DFT results

BaCaHfZrO₆ (#47)
functional: optB88-vdW
volume of the unit cell (10 atoms): 143.9 Å³